{"formula": "Cd2TeO5", "sg": "C2/c", "xc": "PBE0", "total magnetic moment per formula unit [μB]": 0.00}
{"formula": "NaAlTe2", "sg": "#72", "xc": "r²SCAN", "total magnetic moment per formula unit [μB]": 0.00}